Simulation summary

The point defect Li_Sr in strontianite (SrCO₃) was studied in r2SCAN with HSE06 band edges (remark: further charges may be stable), where its (0/-1) acceptor level above the valence band equals 1.85 eV and its (0/-1) acceptor level below the conduction band equals 4.59 eV. Within r²SCAN, the V 2p core level of V8N [P42/mnm] (reference: vanadium, in space group 229) is found to have a binding energy relative to the Fermi level of 512.23 eV, a core-level binding energy shift of 0.13 eV, an initial-state component of the XPS chemical shift of 0.07 eV and a core-hole screening contribution to the binding energy shift of 0.06 eV. Within r²SCAN, La₁₂Ni₆Si [Im-3] is found to have an unscreened Drude plasma energy of 2.04 eV, a lowest plasmon frequency of 11.00 eV, a −ε1/ε2 at 633 nm of 0.26, an αs (opaque sample) of 38 %, a fraction of daylight transmitted by a 10-nm-thick film of 26 % and an average interband ε₂ between 800 and 2500 nm of 47. Within r²SCAN, beta-CaP₂O₆ is found to have a formation energy per atom of -2.72 eV/atom. Experiment gives CaP2O6 (amorphous) a formation enthalpy of -587 kcal/mol (298 K, glassy). Within r²SCAN, CaIr₄Ga₆ [I-42m] is found to have a reflectance at 450 nm of 40 %, a reflectance at 550 nm of 46 %, a reflectance at 633 nm of 51 % and a reflectance at 650 nm of 52 %. MnAs [P6₃/mmc] was studied in r²SCAN, where its bulk modulus equals 78 GPa. Within HSE06, CsEuZnO3 [Cmcm] is found to have a computed Eg^dir of 3.44 eV. The (110) face of Mg₄TiPt₅ [P4/mmm] (8.3 Å film) was studied in GGA-PBEsol, where its N(E) within ~0.2 eV of EF equals 0.505 states/eV per atom. Sc₄NiGa₁₂ [Im-3m] was studied in r²SCAN, where its Ga 4p PDOS per atom integrated over occupied states equals 2.2 and its Ga 4p-band center vs. EF (occupied states) equals -3.99 eV. C14 Ta₂Ni₃Si was studied in r²SCAN, where its volume equals 12.8 Å³ per atom. Mg₃WN₄ [Pmn2₁] was studied in r²SCAN, where its square of the largest thickness-shear coupling factor k equals 13.0 %, its highest e31,f under substrate clamping equals 1.26 C m⁻² and its highest figure of merit for piezoelectric energy harvesting equals 16.0 GPa. Within r2SCAN with HSE06 band edges, the point defect O_P in zinc-blende GaP is found to have a no. of unpaired electrons for defect charge +1 of 0.00, a no. of unpaired electrons for defect charge 0 of 1 and a no. of unpaired electrons for defect charge -1 of 0.00. The (Hf_Al + Ti_Al) complex in wurtzite AlN [P6₃mc] was studied in PBE0, where its (+2/+1) double donor level above the valence band equals 3.22 eV, its (+1/0) donor level above the valence band equals 4.53 eV and its (0/-1) acceptor level above the valence band equals 5.42 eV. Within HSE06, TiMoPtNi [Pmmm] is found to have a volume of 13.9 Å³ per atom. BeCd₄Se₃Te₂ [Imm2] was studied in r2SCAN+D4 (remark: doubtful), where its relative permittivity εr (electronic contribution, averaged over directions) equals 6.883 and its polarization-averaged long-wavelength refractive index equals 2.624. M'-GdTaO₄(001) covered by tetragonal Zr₃Si(110) was studied in r2SCAN+rVV10, where its shortest interatomic distance across the interface equals 2.14 Å and its interfacial dipole equals 0.169 eV.